DFT results

Au4AgIn [No. 65]
functional: r2SCAN meta-GGA
unit-cell parameter a: 4.955 angstrom
unit cell dimension b: 8.903 angstrom
lattice constant c: 4.958 angstrom
crystallographic density Dx: 15.34 g/cc
mean nearest-neighbour (NN) spacing: 2.884 angstrom

low-temperature phase MnBi
functional: r2SCAN meta-GGA
Δa/a (%) per 1% ΔV/V: 0.22
linear strain along c (%) per 1% increase in volume: 0.55

CrZrSbO6 [No. 163]
functional: r2SCAN+U
bulk modulus B: 213 GPa

TaMoW6 [No. 65]
functional: PET-OMat-S (machine-learned potential)
bulk modulus B: 276 GPa